formula	space group	case	theory	remark	result
HfBr2Cl6	C2/c	-	r²SCAN+rVV10	-	volume 29.2 A^3/atom
rubidium niobate	R3m	-	SevenNet-l3i5 (machine-learned potential)	-	formation enthalpy -2.37 eV atom⁻¹
CdxMg1−xCN2 (x = 0.233)	R-3m	substitutionally disordered alloy	hybrid DFT (HSE06)	-	calculated energy band gap 4.46 eV
Ca6Pt3Ag	P21/m	-	DFT (r2SCAN)	-	mean Bader charge on calcium atoms 1.30 e; mean Bader charge on platinum atoms -2.13 e; mean Bader charge on silver atoms -1.42 e
AgAl3As2Se2	P-4m2	As on Se's site	r²SCAN with HSE06 band edges	further charges may be stable	no. of unpaired electrons for defect charge 0 1; no. of unpaired electrons for defect charge -1 0.00
CsBC3BrF9	P213	-	r²SCAN with spin–orbit coupling	-	valence-band spin splitting Δv 0.00 meV; spin-splitting energy ΔE (CB) 0.00 meV
In6O	R-3m	-	GAM	-	near-Fermi-level density of states (DOS, window half-width ≈ 0.4 eV) 0.347 states/eV per atom
Ga5Al6	C2/m	-	DFT (r2SCAN)	-	average QTAIM atomic volume of Ga 20.1 Å^3; average QTAIM atomic volume of Al 14.9 Å^3
C2H8Cl2CuN4	C2/c	-	hybrid DFT (HSE06)	-	calculated energy band gap 3.06 eV
Pd6Cu2Zn	Fmmm	-	DFT (r2SCAN)	-	volume 13.9 A^3/atom
Cu2Ga2S5	P-3m1	on the lattice of Mn2Ga2S5	PBEsol+DMFT	-	maximum long-time d-shell magnetic moment in the paramagnetic phase 0.023 μ_B; instantaneous d-shell moment (maximum over sites) 0.362 μ_B; quasiparticle mass enhancement 1.004
MgZnMo2N4	P-3m1	V(N)^× (next to 3 Mg and 3 Mo), 32-atom cell	DFT (PBEsol)	-	calculated E_LUMO − E_HOMO 0.000 eV
bismuth oxysulphide	Pnnm	hole transport	HSE06 with spin–orbit coupling	-	maximum power factor per unit relaxation time (PF/τ) for Seebeck magnitudes ≥ 100 μV/K at 300 K 12 ×10¹⁰ W/(m K² s)
lead aluminate	Ama2	-	r²SCAN0	-	net magnetic moment μ 0.00 μ_B/atom
Sr2Pd2Sn3	C2/m	-	DFT (r2SCAN)	-	bulk modulus K 56 GPa
CuMg2InS4	I-42m	-	DFT (r2SCAN)	-	principal component of the electric field gradient at the copper site 0.86 ×10²¹ V/m²; EFG asymmetry parameter η at the Cu site 0.00; modulus of the copper nuclear quadrupole coupling e²Qq/h 4.58 MHz; highest pure quadrupole resonance frequency of copper 2.29 MHz; principal component of the electric field gradient at the magnesium site -0.088 ×10²¹ V/m²; EFG asymmetry parameter η at the Mg site 0.00
Mn2Sc2O7	Fd-3m	-	r²SCAN with spin–orbit coupling	-	spin magnetisation 0.63 T
aluminium selenate	R-3	-	DFT (r2SCAN)	-	F_vib(50 K) 84 meV per atom; F_vib(100 K) 82 meV per atom; F_vib(200 K) 75 meV per atom; F_vib(298 K) 61 meV per atom; F_vib(600 K) -15 meV per atom; F_vib(1000 K) -169 meV per atom
Ba2GaGeN	P21/m	Ga vacancy, in the growth that favours it most	r²SCAN+rVV10 with HSE06 band edges	further charges may be stable	E_form at the VBM (q = +3) 0.85 eV; E_form at the VBM (q = +2) 0.95 eV; E_form at the VBM (q = +1) 1.25 eV; E_form at the VBM (q = -1) 2.32 eV
La4Mg3Co	P4/mmm	-	DFT (r2SCAN)	-	bare Drude plasma energy 3.00 eV; lowest principal unscreened plasma frequency 2.28 eV; ħω of the lowest plasmon 10.82 eV; quasi-static Q_LSPR (−ε1/ε2) at 633 nm 0.22; solar absorptivity of the opaque material 40 %; T_lum (film thickness 10 nm) 25 %
CrSb2S4Br	C2/m	-	r²SCAN+rVV10 shifted to the HSE06 gap	-	refractive index (589 nm, 18° from c) 3.48; real part of the refractive index at 589 nm with the electric field 45° off the a axis 3.75; refractive index for 589 nm light polarised parallel to the b-axis 4.16
TiMo5Ga2	P-4m2	-	DFT (r2SCAN)	-	Ti 3d orbital occupancy per atom 2.9; centroid of the occupied Ti 3d PDOS (EF = 0) -1.66 eV; Mo 4d orbital occupancy per atom 5.3; centroid of the occupied Mo 4d PDOS (EF = 0) -2.29 eV; Ga 4s orbital occupancy per atom 1.0; centroid of the occupied Ga 4s PDOS (EF = 0) -7.34 eV
Sr2AuGa3	P-6m2	-	DFT (r2SCAN)	-	DOS at the Fermi level 0.63 per eV per atom
NiNb3(PO4)6	P1	-	r²SCAN+U	-	elastic constant C11 117 GPa; elastic constant C12 13.4 GPa; elastic constant C13 38.5 GPa; elastic constant C22 127 GPa; elastic constant C23 42.5 GPa; elastic constant C33 73.7 GPa